compound; space group; functional; result
ZrCo2Al; I4/mmm; r2SCAN+rVV10; unit-cell volume (8 atoms) 109.5 Å³
SrPbMoO5; C2/m; DFT-r2SCAN; "unit-cell volume 545.6 Å³; number of atoms in the cell 32"
AgH3N3C3O3Cl; R3m; OFR2; unit-cell volume (hexagonal axes, 42 atoms) 539.0 Å³
TiPt2Au; Pmmn; DFT-r2SCAN; "unit-cell volume (8 atoms) 125.0 Å³; volume per atom 15.62 Å³"
KCdSb; P4/nmm; WC; "unit-cell volume 186.5 Å³; number of formula units Z 2"
Mg4ZrTa3N8; R-3m; DFT-r2SCAN; unit-cell volume (hexagonal axes, Z = 3) 509.8 Å³
Y2CuPd; Fm-3m; DFT-r2SCAN; "unit-cell volume 338.2 Å³; number of formula units Z 4; volume per atom 21.14 Å³"
Y5Ir4Ge10; P4/mbm; DFT-r2SCAN; unit-cell volume (Z = 2) 727.3 Å³